HSE06+BSE gives B₂Cl₃I₃ [#174] (at 1.5 gigapascals) a binding energy of the lowest direct exciton of 1.609 eV.
r2SCAN+rVV10 shifted to the HSE06 gap predicts that Cs2AgVS4 [Fddd] has a refractive index at long wavelengths of 2.19, an electronic permittivity of 4.80, a refractive index at 589 nm of 2.40, a birefringence at long wavelengths of 0.142, a birefringence at 589 nm of 0.175 and an onset of direct absorption at 1 per μm of 2.61 eV.
r2SCAN gives AgF₄LiO₄V₂ [#13] a static dielectric constant of 12.0.
r2SCAN+rVV10 gives Br₄Cs₂O₂Pu [#14] a magnetic moment of 0.22 μB per atom.
r2SCAN+rVV10 gives orthorhombic In₄Te₃(010) covered by cubic RbCaF₃(100) a work of separation of 0.26 J/m², a shortest distance across of 2.70 Å and an interface dipole of -1.53 eV.
r2SCAN+rVV10 gives C₁₅H₁₁N₅O [#2] a field gradient Vzz (O) of 19.1 ×10²¹ V/m², a field gradient's asymmetry (O) of 0.23, a quadrupole coupling size (O) of 11.8 MHz and a highest NQR line (O) of 3.52 MHz.
r2SCAN+rVV10 predicts that cubic V(100) covered by cubic LaSe(100) has a work of separation of 1.77 J/m², a shortest distance across of 2.67 Å and a contact potential of -1.42 eV.
r2SCAN+rVV10 predicts that C₁₁H₁₂N₄O₇S [#1] has an electrons per atom (filled shells, C 2p) of 2.7, a band centre from the valence band top (filled shells, C 2p) of -5.18 eV, an electrons per atom (filled shells, H 1s) of 0.6, a band centre from the valence band top (filled shells, H 1s) of -5.92 eV, an electrons per atom (filled shells, O 2p) of 4.6 and a band centre from the valence band top (filled shells, O 2p) of -3.53 eV.
r2SCAN gives the (110) surface of Ba2Mn2O5 [Ama2] (remark: may be polar) a surface energy of 1.02 J/m².
r2SCAN predicts that HgMgS₂ [#156] has a bulk modulus of 59 GPa.
G0W0+BSE predicts that Cl₆LiRb₂Sc [#225] has a binding energy of the lowest direct exciton of 1.653 eV, an energy of the lowest bright exciton of 6.051 eV and a refractive index at 589 nm with excitons of 1.734.
r2SCAN+rVV10 gives Tl3InO3 [P21/m] an electron mass (along b) of 0.19 m_e, an electron mass (at 3° from [101]) of 0.33 m_e and an electron mass (at 14° from [10−1]) of 0.40 m_e.